First-principles data

Crystal; Space group; Method; Result; experiment
Hf8Pd11; C2/m, No. 12; DFT-r2SCAN; "mass density 12.57 g/cm³; atomization energy per atom 5.73 eV atom⁻¹; electronic density of states at the Fermi level N(EF) 0.458 per eV per atom"; -
Cl12FeLiW3; P312, No. 149; r²SCAN+U+rVV10; "mass density 4.50 g/cm³; decomposition energy ΔEd (compound minus competing phases) 34 meV atom⁻¹"; -
CaPbZn; P6_3/mmc, No. 194; DFT-r2SCAN; "mass density 6.62 g/cm³; atomization energy per atom 2.57 eV atom⁻¹; electronic density of states at the Fermi level N(EF) 0.08 per eV per atom"; -
NbRuTi2; P4/mmm, No. 123; DFT-r2SCAN; "mass density 7.54 g/cm³; decomposition energy ΔEd (compound minus competing phases) 37 meV atom⁻¹; atomization energy per atom 5.90 eV atom⁻¹; electronic density of states at the Fermi level N(EF) 0.81 per eV per atom"; -
Al2Cu3OsTi2; Pn-3m, No. 224; DFT-PBE; "mass density 7.88 g/cm³; decomposition energy ΔEd (compound minus competing phases) 49 meV atom⁻¹; atomization energy per atom 4.90 eV atom⁻¹; electronic density of states at the Fermi level N(EF) 0.42 per eV per atom"; -
LiMgPPt; F-43m, No. 216; DFT-r2SCAN; "mass density 7.52 g/cm³; atomization energy per atom 3.70 eV atom⁻¹; electronic density of states at the Fermi level N(EF) 0.097 per eV per atom"; -
lead sulphide; P4_2/mmc, No. 131; DFT-r2SCAN; "mass density 6.115 g/cm³; nearest-neighbor distance averaged over all atoms 2.832 Å; cell parameter a 4.052 Å; unit cell dimension c 7.915 Å; mean distance between the lead site and the 4 closest atoms 2.832 Å"; PbS (galena, Fm-3m): density = 7.6 g/cm³
BaH3Sr; Pm-3m, No. 221; BEEF-vdW; "mass density 3.56 g/cm³; electronic density of states at the Fermi level N(EF) 0.40 per eV per atom"; -
FeHfSb; Pnma, No. 62; DFT-PBE; "mass density 10.95 g/cm³; decomposition energy ΔEd (compound minus competing phases) 50 meV atom⁻¹; atomization energy per atom 5.00 eV atom⁻¹; electronic density of states at the Fermi level N(EF) 0.66 per eV per atom"; -
tetragonal SrTiO3; I4/mcm; DFT-PBE; "mass density 5.00 g/cm³; decomposition energy ΔEd (compound minus competing phases) -27 meV atom⁻¹; atomization energy per atom 6.39 eV atom⁻¹"; SrTiO3 (Pm-3m): density = 5.12 g/cm³ (293 K)
I2La3Te4Th2; R-3m, No. 166; vdW-DF3-opt2; "mass density 7.21 g/cm³; electronic density of states at the Fermi level N(EF) 0.582 per eV per atom"; -
ordered SmSI0.5Br0.5; Pc, No. 7; DFT-PBE; "mass density 5.43 g/cm³; decomposition energy ΔEd (compound minus competing phases) 31 meV atom⁻¹"; -